Li3BiSe3S (Cm, monoclinic)
functional: GGA-PBEsol
volume of the unit cell: 388.3 Å³
number of formula units Z: 2

TiGeO4 (I-4m2)
functional: optB88-vdW
volume of the unit cell: 138.2 Å³
number of formula units Z: 2

L12 Pt3Zn
functional: GGA-PBE
volume of the unit cell (4 atoms): 60.60 Å³
volume per atom: 15.15 Å³

Zn2HgO3 (R-3m, rhombohedral)
functional: SevenNet-0 (machine-learned potential)
volume of the unit cell (hexagonal axes): 228.1 Å³
number of formula units Z: 3